Calculated properties

- Sm2FeRh5B2 [P4/mbm]: r2SCAN meta-GGA (remark: 4f moments left out) total spin moment 4.47 μB/formula unit
- Ir₂B [Pnnm, orthorhombic]: r2SCAN meta-GGA total moment μ_tot 0.00 μB per formula unit
- Al₂CuO₄ spinel: DFT (PBE) (remark: not the ground state) total magnetic moment per formula unit 0.00 μB
- K2PrSbS4 [C2]: r2SCAN+rVV10 (remark: 4f moments left out) total magnetic moment per formula unit 0.00 μB
- MnGaAl3O7 [Cmme]: r2SCAN meta-GGA (remark: another spin order may be lower) net moment per formula unit 5.00 μB
- ScMnBi₂O₆ [C2/c, monoclinic]: r2SCAN+U (remark: the magnetic order is undecided) total spin moment per formula unit 0.00 μB
- Sn₂MoSe₆ [C2/m, monoclinic]: HSEsol (remark: not the ground state) magnetic moment 1.52 μB per formula unit
- CoGe [P-3m1, trigonal]: r2SCAN meta-GGA (remark: another spin order may be lower) total magnetic moment per formula unit 1.68 μB
- GaTlO₃ [C2/m, monoclinic]: r2SCAN+rVV10 magnetic moment per formula unit 0.00 μB
- Am₃CuGeS₇ [P6₃, hexagonal]: r2SCAN meta-GGA total magnetic moment 18.0 μB per formula unit
- CuRb₂SbCl₆ [Fm-3m, cubic]: r2SCAN+rVV10 magnetic moment 0.00 μB/formula unit
- RbScZnPo3 [Cmcm]: r2SCAN+rVV10 M_tot per f.u. 0.00 Bohr magnetons